Calculated properties

HSE06 run on SnMgAg2S4 [I-4, No. 82], Sn 3d5/2 core electrons finished: binding energy E_B (E_VBM = 0) = 482.84 eV
r2SCAN run on ZrHf3O8 [I-42m, No. 121], Hf 4f core electrons, reference: hafnium, in space group 194 finished: binding energy E_B (E_VBM = 0) = 14.15 eV, core-electron binding energy shift (ΔCEBE) = -0.05 eV, initial-state component of the XPS chemical shift = -1.93 eV, relaxation contribution to the binding energy shift = 1.88 eV
r2SCAN run on cubic lanthanum aluminum oxide [Pm-3m, No. 221], Al 2p core electrons, reference: aluminium, in space group 225 finished: binding energy E_B (E_VBM = 0) = 71.76 eV, core-electron binding energy shift (ΔCEBE) = -0.94 eV, initial-state component of the XPS chemical shift = -3.09 eV, relaxation contribution to the binding energy shift = 2.14 eV
HSE06 run on GeSi7O16 [P3121, No. 152], Ge 3d5/2 core electrons finished: binding energy E_B (E_VBM = 0) = 28.61 eV
r2SCAN+U run on V2CaO5 [Pmmn, No. 59], V 2p3/2 core electrons finished: binding energy E_B (E_VBM = 0) = 516.82 eV
r2SCAN run on CaAl2Si2-type BaMg2As2 [P-3m1], Mg 2p core level, reference: magnesium, in space group 194 finished: binding energy E_B (E_VBM = 0) = 49.47 eV, core-electron binding energy shift (ΔCEBE) = -0.03 eV, initial-state component of the XPS chemical shift = -0.90 eV, relaxation contribution to the binding energy shift = 0.87 eV
r2SCAN run on zirconium molybdate [C2/m, No. 12], Mo 3d core electrons, reference: molybdenum, in space group 229 finished: binding energy E_B (E_VBM = 0) = 229.65 eV, core-electron binding energy shift (ΔCEBE) = 1.75 eV, initial-state component of the XPS chemical shift = -0.16 eV, relaxation contribution to the binding energy shift = 1.90 eV
HSE06 run on germanium monotelluride [Pnma, No. 62], Ge 3d5/2 core electrons finished: binding energy E_B (E_VBM = 0) = 29.33 eV